With r2SCAN, we obtain for tetragonal Ga5Cu3Ca2 (No. 115) a unit cell volume of 181.8 Å³ and a number of formula units Z of 1.
Calculations on hexagonal GaInTe3 (No. 194) with SevenNet-0 (machine-learned potential) yield a unit cell volume (Z = 2) of 329.8 Å³.
With r2SCAN, we obtain for Na2SnGe2O7 (C2/c) a unit cell volume of 595.2 Å³ and a number of formula units Z of 4.
Calculations on hexagonal Nb2Hf2C3As (No. 194) with r2SCAN yield a volume of the conventional unit cell of 213.6 Å³ and a number of formula units Z of 2.
Calculations on Cu2SiTeSe2 (Imm2) with r2SCAN yield a unit cell volume of 269.8 Å³, a number of formula units Z of 2 and a volume per atom of 22.48 Å³.
Calculations on trigonal CuNi2 (No. 164) with MACE-MPA-0 (machine-learned potential) yield a cell volume V of 134.4 Å³, a number of atoms in the cell of 12 and a volume per atom of 11.20 Å³.
With BLYP, we obtain for Li2MgGeS4 (I-4) a conventional cell volume (16 atoms) of 355.4 Å³.
Calculations on tetragonal SnSi4Ge5 (No. 82) with GFN1-xTB (tight binding) yield a cell volume of 476.9 Å³ and a number of atoms in the cell of 20.
Calculations on LaZn3Si (I4mm) with MACE-MPA-0 (machine-learned potential) yield a unit cell volume of 192.2 Å³ and a number of atoms in the cell of 10.
With PET-OMat-S (machine-learned potential), we obtain for TiAl2 (Cmmm) a unit-cell volume of 191.2 Å³ and a number of formula units Z of 4.
Calculations on hexagonal Ti3C2V (No. 194) with SCAN+rVV10 yield a cell volume (Z = 2) of 147.0 Å³ and a volume per atom of 12.25 Å³.
Calculations on hexagonal Ni2Ge (dinickel germanide) (No. 189) with r2SCAN+rVV10 yield a conventional cell volume of 104.1 Å³ and a number of atoms in the cell of 9.
Calculations on orthorhombic Al4N2PSb (No. 38) with PET-OMat-S (machine-learned potential) yield a cell volume V of 263.6 Å³ and a number of atoms in the cell of 16.
With r2SCAN, we obtain for tetragonal Al5HfTaTi (No. 123) a cell volume (Z = 1) of 132.9 Å³.
Calculations on Nb2WMo (P4/mmm) with OFR2 yield a unit cell volume of 65.98 Å³ and a number of atoms in the cell of 4.
With r2SCAN, we obtain for tetragonal Au2PtMg (No. 119) a unit cell volume of 132.2 Å³ and a number of formula units Z of 2.